DFT results

AsNF₈ [P1, #1] | r2SCAN+D4 | density ρ: 2.82 g cm⁻³ | energy relative to the most stable decomposition products: 5 meV per atom